Calculated properties

- NiRu₂Be₃ intermetallic (P6₃/mmc): DFT-r2SCAN volume of the conventional unit cell (12 atoms) 118.8 Å³, volume per atom 9.900 Å³
- YZrIr₂Al intermetallic (I4̄m2): PET-OMat-S (machine-learned potential) unit cell volume (10 atoms) 200.8 Å³